Q: What does DFT (r2SCAN) give for CaCN2 [R-3m]?
A: The strongest infrared line wavenumber is 2070 1/cm, the integrated IR intensity (strongest peak) is 3175 km/mol, the total integrated IR intensity is 4283 km/mol and the highest polar LO phonon frequency is 2221 1/cm.

Q: What does DFT (r2SCAN) give for tetragonal Hf2 O5 Se2 Y2 [I4/mmm, No. 139]?
A: The strongest infrared line wavenumber is 588 1/cm, the integrated IR intensity (strongest peak) is 3416 km/mol, the total integrated IR intensity is 11809 km/mol and the highest polar LO phonon frequency is 956 1/cm.

Q: What does DFT (r2SCAN) give for monoclinic Bi4 O11 V2 [Cm, No. 8]?
A: The strongest infrared line wavenumber is 750 1/cm, the integrated IR intensity (strongest peak) is 3121 km/mol, the total integrated IR intensity is 19801 km/mol and the highest polar LO phonon frequency is 971 1/cm.

Q: What does DFT (r2SCAN) give for orthorhombic Ba1 Ce1 O3 [Imma, No. 74]?
A: The strongest infrared line wavenumber is 372 1/cm, the integrated IR intensity (strongest peak) is 1218 km/mol, the total integrated IR intensity is 6120 km/mol and the highest polar LO phonon frequency is 598 1/cm.

Task: estimate the DFT (r2SCAN) result for hexagonal Na3P [P63/mmc].
Answer: strongest infrared line wavenumber 147 1/cm, integrated IR intensity (strongest peak) 369 km/mol, total integrated IR intensity 1033 km/mol and highest polar LO phonon frequency 275 1/cm

Task: estimate the r²SCAN+U and HSE06 result for orthorhombic Cl8 Cr1 Li5 [Cmmm, No. 65].
Answer: strongest infrared line wavenumber 224 1/cm, integrated IR intensity (strongest peak) 765 km/mol, total integrated IR intensity 3980 km/mol and highest polar LO phonon frequency 398 1/cm

Q: What does r²SCAN+U and HSE06 give for rhombohedral C2 Ca1 O6 V1 [R$\bar{3}$, No. 148]?
A: The strongest infrared line wavenumber is 1412 1/cm, the integrated IR intensity (strongest peak) is 6214 km/mol, the total integrated IR intensity is 7817 km/mol and the highest polar LO phonon frequency is 1571 1/cm.

Q: What does r²SCAN and PBEsol+U give for tetragonal Co1 Cu2 O2 Se2 Sr2 [I4/mmm, No. 139]?
A: The strongest infrared line wavenumber is 287 1/cm, the integrated IR intensity (strongest peak) is 1697 km/mol, the total integrated IR intensity is 4013 km/mol and the highest polar LO phonon frequency is 518 1/cm.

Task: estimate the r²SCAN+rVV10 and r²SCAN result for triclinic Bi1 Mg3 Sb1 [P$\bar{1}$, No. 2].
Answer: strongest infrared line wavenumber 200 1/cm, integrated IR intensity (strongest peak) 465 km/mol, total integrated IR intensity 1668 km/mol and highest polar LO phonon frequency 289 1/cm

Q: What does DFT (r2SCAN) give for Er3O2F5 [Pnma]?
A: The strongest infrared line wavenumber is 248 1/cm, the integrated IR intensity (strongest peak) is 435 km/mol, the total integrated IR intensity is 3994 km/mol and the highest polar LO phonon frequency is 627 1/cm.

Task: estimate the r²SCAN and HSE06 result for trigonal F6 K2 Rh1 [P$\bar{3}$m1, No. 164].
Answer: strongest infrared line wavenumber 583 1/cm, integrated IR intensity (strongest peak) 836 km/mol, total integrated IR intensity 1628 km/mol and highest polar LO phonon frequency 642 1/cm

Task: estimate the DFT (r2SCAN) result for monoclinic Ag2 Cd1 S3 Se1 Si1 [Cm, No. 8].
Answer: strongest infrared line wavenumber 471 1/cm, integrated IR intensity (strongest peak) 649 km/mol, total integrated IR intensity 2392 km/mol and highest polar LO phonon frequency 525 1/cm

Task: estimate the DFT (r2SCAN) result for InAlN2 [I-42d].
Answer: strongest infrared line wavenumber 589 1/cm, integrated IR intensity (strongest peak) 1586 km/mol, total integrated IR intensity 3946 km/mol and highest polar LO phonon frequency 795 1/cm

Task: estimate the DFT (r2SCAN) result for half-Heusler TiNiGe [F-43m].
Answer: strongest infrared line wavenumber 286 1/cm, integrated IR intensity (strongest peak) 1293 km/mol, total integrated IR intensity 1367 km/mol and highest polar LO phonon frequency 328 1/cm

Task: estimate the r²SCAN+rVV10 and r²SCAN result for ZnAl2Te4 [I-4].
Answer: strongest infrared line wavenumber 321 1/cm, integrated IR intensity (strongest peak) 493 km/mol, total integrated IR intensity 1765 km/mol and highest polar LO phonon frequency 338 1/cm

Task: estimate the DFT (r2SCAN) result for Cd2Si2As3P [C2].
Answer: strongest infrared line wavenumber 452 1/cm, integrated IR intensity (strongest peak) 541 km/mol, total integrated IR intensity 2207 km/mol and highest polar LO phonon frequency 467 1/cm

Q: What does DFT (r2SCAN) give for triclinic Bi1 F5 Ge1 [P1, No. 1]?
A: The strongest infrared line wavenumber is 343 1/cm, the integrated IR intensity (strongest peak) is 229 km/mol, the total integrated IR intensity is 2841 km/mol and the highest polar LO phonon frequency is 576 1/cm.

Q: What does r²SCAN+rVV10 and r²SCAN give for antifluorite K2PtCl6?
A: The strongest infrared line wavenumber is 337 1/cm, the integrated IR intensity (strongest peak) is 333 km/mol, the total integrated IR intensity is 601 km/mol and the highest polar LO phonon frequency is 349 1/cm.

Task: estimate the r²SCAN+U and HSE06 result for cubic F6 Mo1 Na1 Tl2 [Fm$\bar{3}$m, No. 225].
Answer: strongest infrared line wavenumber 469 1/cm, integrated IR intensity (strongest peak) 1158 km/mol, total integrated IR intensity 2194 km/mol and highest polar LO phonon frequency 520 1/cm

Q: What does r²SCAN+rVV10 and r²SCAN give for orthorhombic Bi1 Ca2 Sb1 Zn1 [Cmc2$_1$, No. 36]?
A: The strongest infrared line wavenumber is 163 1/cm, the integrated IR intensity (strongest peak) is 304 km/mol, the total integrated IR intensity is 1340 km/mol and the highest polar LO phonon frequency is 245 1/cm.

Q: What does r²SCAN+U and HSE06 give for monoclinic Ca2 Mn1 O6 Ti1 [P2$_1$/c, No. 14]?
A: The strongest infrared line wavenumber is 247 1/cm, the integrated IR intensity (strongest peak) is 3734 km/mol, the total integrated IR intensity is 18218 km/mol and the highest polar LO phonon frequency is 801 1/cm.

Q: What does DFT (r2SCAN) give for NdP3O9 [C2221]?
A: The strongest infrared line wavenumber is 1281 1/cm, the integrated IR intensity (strongest peak) is 1637 km/mol, the total integrated IR intensity is 10594 km/mol and the highest polar LO phonon frequency is 1365 1/cm.

Task: estimate the DFT (r2SCAN) result for monoclinic Ba1 Mo2 O12 P2 [P2$_1$/c, No. 14].
Answer: strongest infrared line wavenumber 951 1/cm, integrated IR intensity (strongest peak) 2540 km/mol, total integrated IR intensity 16518 km/mol and highest polar LO phonon frequency 1137 1/cm

Q: What does DFT (r2SCAN) give for BaSr3Zr4O12 [Pm]?
A: The strongest infrared line wavenumber is 208 1/cm, the integrated IR intensity (strongest peak) is 2891 km/mol, the total integrated IR intensity is 26087 km/mol and the highest polar LO phonon frequency is 791 1/cm.